triclinic Na2CeCrF8 in No. 2 by r2SCAN+U shifted to the HSE06 gap → principal refractive index at 589 nm (23° from a) 1.46, refractive index (589 nm, 9° from c) 1.49, index of refraction at 29° to the b-axis for a wavelength of 589 nm 1.52
orthorhombic GdMgRuB6 in No. 55 by r2SCAN (remark: the magnetic order is undecided) → total magnetic moment per atom 0.78 Bohr magnetons per atom
Ti2Mo2C3N in Cmmm by HSE06 → formation energy per atom -0.63 eV atom⁻¹
crystalline IrNb/Al2O3 by r2SCAN (remark: a learned potential made the glass) → work function of the separated electrode 4.242 eV, rigid work of separation 3.157 J m⁻²
cubic strontium zinc tungstate (Sr2ZnWO6) in No. 225, electron carriers by r2SCAN with spin–orbit coupling → Seebeck coefficient S at T = 900 K and doping concentration 1e+18 cm⁻³ -837 uV/K, Seebeck coefficient S at T = 900 K and doping concentration 1e+19 cm⁻³ -638 uV/K, Seebeck coefficient S at T = 900 K and doping concentration 1e+20 cm⁻³ -440 uV/K, Seebeck coefficient S at T = 900 K and doping concentration 1e+21 cm⁻³ -242 uV/K
amorphous Y35Si30B20Al15 oxide by r2SCAN+rVV10 (remark: a learned potential made the glass) → mean Born charge of Al 2.75 e, mean Born charge of B 2.25 e, mean Born charge of O -1.88 e, mean Born charge of Si 3.19 e, mean Born charge of Y 3.66 e
cubic ordered In0.25Al0.75P in No. 215, P-site O by r2SCAN with HSE06 band edges (remark: further charges may be stable) → 300 K emission peak width (FWHM) for capture of a VBM hole by the -1 charge state 0.43 eV
amorphous Y2O3, Lu on Y's site, mean over sites, Fermi level at the valence band's top, against hcp Lu and hcp Y by r2SCAN (remark: the same calculation in HSE06 failed its lab check; a learned potential made the glass) → defect formation energy (q = +1) -0.07 eV, defect formation energy (q = 0) 0.08 eV, defect formation energy (q = -1) 4.01 eV
monoclinic WTi2SiC4 in No. 6, C-site Ge (next to 1 Si, 2 Ti and 1 W), substitution level 1/16 by r2SCAN+D3(BJ)-ATM → density of states within about 0.4 eV of the Fermi energy 0.331 states/eV per atom
tetragonal Ba6Bi3O2 in No. 139 by r2SCAN+rVV10 → electric field gradient Vzz at O -0.27 ×10²¹ V/m², electric field gradient asymmetry η at the oxygen nucleus 0.00, absolute value of the nuclear quadrupole coupling constant of oxygen 0.164 MHz, highest ν_NQR(O) 0.049 MHz
glassy Al2O3, Al-site Se, arithmetic mean over sites by HSE06 (remark: this method failed its lab check; a learned potential made the glass) → (+/3+) charge transition level above the VBM 0.23 eV, (+/3+) charge transition level below the CBM 5.23 eV
Pb3Zn3WO6(PO4)2 in P321 by r2SCAN → K/μ 2.68, longitudinal sound velocity vL 4.33 km/s, shear wave velocity 2.16 km/s, average sound velocity 2.42 km/s, Debye characteristic temperature 301 K, minimum lattice thermal conductivity 0.84 W/m·K